Q: What does r2SCAN give for Gd$_{2}$Co$_{2}$Al (Immm)?
A: The quadrupole coupling size (Co) is 9.54 MHz, the highest NQR line (Co) is 1.86 MHz, the field gradient Vzz (Al) is 1.58 ×10²¹ V/m², the field gradient's asymmetry (Al) is 0.88, the quadrupole coupling size (Al) is 5.62 MHz and the highest NQR line (Al) is 1.52 MHz.

Task: estimate the r2SCAN result for ordered Sr$_{0.5}$Ca$_{0.5}$RuO$_{4}$ (P$\bar{3}$m1).
Answer: field gradient Vzz (Sr) -11.2 ×10²¹ V/m², field gradient's asymmetry (Sr) 0.01, quadrupole coupling size (Sr) 82.8 MHz, highest NQR line (Sr) 13.8 MHz, field gradient Vzz (Ca) -2.91 ×10²¹ V/m² and field gradient's asymmetry (Ca) 0.01

Q: What does r2SCAN give for Be5Te4S (I-4)?
A: The density is 4.70 g/cm³, the energy above competing phases is 41 meV/atom and the cohesive energy is 3.68 eV/atom.

Task: estimate the PET-OMat-S (machine-learned potential) result for Y2LuAuZn2 (P-3m1).
Answer: lowest optical phonon at the zone centre (negative if imaginary) 52.12 cm⁻¹

Task: estimate the r2SCAN+rVV10 result for Ag$_{3}$ZrTe$_{4}$ (P$\bar{4}$3m).
Answer: reflectance (450 nm) 35 %, reflectance (550 nm) 26 %, reflectance (633 nm) 20 % and reflectance (650 nm) 19 %

Q: What does HSE06 give for the junction between (001)-oriented PdSi and (111)-oriented Si (remark: an idealized interface; the same calculation in r2SCAN failed its lab check)?
A: The electron barrier is 0.71 eV and the hole barrier is 0.44 eV.

Q: What does HSE06 give for monoclinic bismuth sesquioxide (-2% [100] uniaxial strain)?
A: The theoretical band gap is 3.4 eV.
As measured, unstrained Bi2O3 (P21/c) has a band gap of 2.8 eV (approximate).

Task: estimate the r2SCAN+rVV10 result for P63/mmc TaS2(0001) on Pn-3m Cu2O(111) (remark: this method failed a lab check: work of separation).
Answer: work of separation 0.89 J/m²

Q: What does RPA@PBEsol give for TiPt$_{2}$Al (P4/mmm) (remark: doubtful: it includes the strain energy of another functional's geometry)?
A: The energy of formation is -1.0 eV/atom.

Q: What does r2SCAN give for SrSnTeO6 (P312) (at 600 K)?
A: The frequency below which heat is carried in 100 nm grains (50%) is 77 cm-1 and the frequency below which heat is carried in 100 nm grains (90%) is 214 cm-1.

Task: estimate the r2SCAN result for Pd2SbTe (P-6m2).
Answer: states at the Fermi level per eV per atom of its element (Pd 4d) 0.33, states at the Fermi level per eV per atom of its element (Sb 5s) 0.13, states at the Fermi level per eV per atom of its element (Sb 5p) 0.45, states at the Fermi level per eV per atom of its element (Te 5s) 0.046 and states at the Fermi level per eV per atom of its element (Te 5p) 0.55

Q: What does r2SCAN+SOC give for Li2AcBS4 (I-42m)?
A: The valence spin splitting is 0.00 meV, the conduction spin splitting is 1 meV and the conduction spin splitting coefficient α is 0.06 eV Å.